{"compound": "monoclinic CdZn3Se2STe", "space_group": "Cm, No. 8", "method": "vdW-DF3-opt1", "conventional cell volume [Å³]": 390.8, "number of formula units Z": 2}
{"compound": "MgAl2Se4", "space_group": "Fd-3m", "method": "optB86b-vdW", "conventional cell volume (Z = 8) [Å³]": 1255}
{"compound": "PdAs2", "space_group": "C2/c", "method": "HSE", "unit cell volume (12 atoms) [Å³]": 238.0}
{"compound": "tetragonal BaNb2CO3", "space_group": "I4/mmm, No. 139", "method": "r²SCAN", "unit cell volume (Z = 4) [Å³]": 394.8}
{"compound": "monoclinic Zr5N6", "space_group": "C2/m, No. 12", "method": "LDA", "volume of the unit cell [Å³]": 272.4, "number of formula units Z": 2}
{"compound": "tetragonal LiFe4As4", "space_group": "P4mm, No. 99", "method": "r²SCAN", "volume of the unit cell [Å³]": 178.6, "number of formula units Z": 1, "volume per atom [Å³]": 19.84}
{"compound": "orthorhombic Nb5Cr", "space_group": "Cmmm, No. 65", "method": "HSE", "unit-cell volume (12 atoms) [Å³]": 201.5}
{"compound": "BaZnGa3", "space_group": "I4mm", "method": "HISS", "unit-cell volume (10 atoms) [Å³]": 221.1, "volume per atom [Å³]": 22.11}